Task: estimate the HSE06 result for interstitial H in MgZnS2 (P-4m2).
Answer: transition level (+1/-1) above Ev 2.41 eV and transition level (+1/-1) below Ec 1.40 eV